r2SCAN meta-GGA run on Cr₂AuC MAX phase finished: unit cell volume = 100.8 Å³, number of formula units Z = 2
r2SCAN+rVV10 run on Cs₃Li₂SnI₉ (P3̄m1) finished: unit-cell volume (Z = 1) = 616.4 Å³
r2SCAN meta-GGA run on Al₃PN₂ (P3m1) finished: unit cell volume (Z = 1) = 79.67 Å³
DFT-LDA run on ScNi₂P₂ (I4/mmm) finished: unit cell volume (Z = 2) = 124.8 Å³
MACE-MPA-0 (machine-learned potential) run on Ta2O5 (C2/m) finished: unit cell volume (Z = 2) = 263.7 Å³
PET-OMat-S (machine-learned potential) run on V₆PtGa (Pm3̄) finished: unit-cell volume (Z = 1) = 110.4 Å³, volume per atom = 13.80 Å³
MACE-MPA-0 (machine-learned potential) run on ScIr₂Ga₂ (I4/mmm) finished: cell volume (10 atoms) = 172.7 Å³
SevenNet-l3i5 (machine-learned potential) run on BiNbSe₄ (Pnna) finished: cell volume V = 676.5 Å³, number of formula units Z = 4
PBEsol+D3 run on Zn3SSe2 (I-4m2) finished: unit cell volume (12 atoms) = 247.5 Å³
r2SCAN meta-GGA run on Ca₅Pt₂Sn (I4/mcm) finished: cell volume = 883.1 Å³, number of atoms in the cell = 32
optB86b-vdW run on CdI2-type NiO₂ (remark: doubtful: it relaxed to a cell whose proportions differ from the given one's by over 8%) finished: cell volume V = 29.41 Å³, number of formula units Z = 1, volume per atom = 9.805 Å³
EAM (force field) run on PdAu (P4/nmm) finished: conventional cell volume (4 atoms) = 63.42 Å³